GGA-PBEsol gives BaPbHf2O6 (Imm2) a volume of the unit cell of 282.9 Å³ and a number of atoms in the cell of 20. r2SCAN+SOC gives TaCu3 (Fm-3m) a unit-cell volume of 208.1 Å³ and a number of formula units Z of 4. DFT-LDA gives CuS (Pmmn) a unit cell volume of 61.05 Å³, a number of formula units Z of 2 and a volume per atom of 15.26 Å³. r2SCAN+rVV10 predicts that Hg15Se2 (P-3m1) has a unit cell volume (Z = 1) of 458.8 Å³. r²SCAN predicts that In2GaP3 (Imm2) has a cell volume V (Z = 2) of 285.4 Å³ and a volume per atom of 23.78 Å³. r²SCAN predicts that PbNbS2 (P-6m2) has a unit cell volume of 83.60 Å³, a number of atoms in the cell of 4 and a volume per atom of 20.90 Å³. r2SCAN+SOC predicts that Ru2N (Pnnm) has a cell volume (6 atoms) of 68.98 Å³. r²SCAN predicts that Mn2RuPd (Fm-3m) has a cell volume V of 226.6 Å³ and a number of atoms in the cell of 16. r²SCAN predicts that NiRh6Pt5 (Immm) has a cell volume of 341.3 Å³ and a number of formula units Z of 2. GGA-PBE predicts that Sr3SnTi2O9 (P4/mmm) has a unit-cell volume of 191.7 Å³ and a number of formula units Z of 1. r²SCAN predicts that Hf4ZrZn5 (P4/mmm) has a cell volume V of 177.7 Å³, a number of formula units Z of 1 and a volume per atom of 17.77 Å³. vdW-DF-cx gives Ba2SrPbTe2S2 (P2/m) a unit cell volume of 276.2 Å³ and a number of atoms in the cell of 8. GGA-PBEsol gives Ga6NSb5 (P3m1) a unit cell volume (Z = 1) of 309.0 Å³. DFT-LDA predicts that NiFe (Pm-3m) has a unit cell volume (2 atoms) of 21.21 Å³. r2SCAN+SOC predicts that CuAuLi8 (I41/a) has a volume of the conventional unit cell of 634.7 Å³ and a number of formula units Z of 4. GGA-PBEsol predicts that rock-salt hafnium(IV) carbide has a unit cell volume (Z = 4) of 97.76 Å³ and a volume per atom of 12.22 Å³. HSE gives Ag2CdSiSe2Te2 (C2) a unit cell volume (16 atoms) of 459.1 Å³ and a volume per atom of 28.69 Å³. rigid-ion Morse (force field) predicts that Sn3GeO8 (Pmm2) has a volume of the conventional unit cell of 271.5 Å³, a number of formula units Z of 2 and a volume per atom of 11.31 Å³. PET-OMAD-S+D3(BJ) (machine-learned potential) gives C54H58Sn2 (P-1) a unit-cell volume of 1026 Å³, a number of formula units Z of 1 and a volume per atom of 9.002 Å³. B3LYP predicts that L12 ThRh3 has a unit cell volume of 72.12 Å³ and a number of atoms in the cell of 4. r²SCAN gives Sr3Ni4Zn4 (I-43m) a cell volume (Z = 2) of 425.9 Å³. r²SCAN predicts that NaLuO2 (R-3m) has a unit cell volume (hexagonal axes) of 156.7 Å³, a number of formula units Z of 3 and a volume per atom of 13.05 Å³. r²SCAN gives zinc-blende HgSe (F-43m) a cell volume (Z = 4) of 236.4 Å³. PBE+D3(BJ) gives Sn3SeS5 (R3) a conventional cell volume (hexagonal axes) of 619.9 Å³, a number of formula units Z of 3 and a volume per atom of 22.96 Å³.